DFT results

zirconium molybdate in P-3m1 by r2SCAN -> calculated lowest direct bandgap 3.648 eV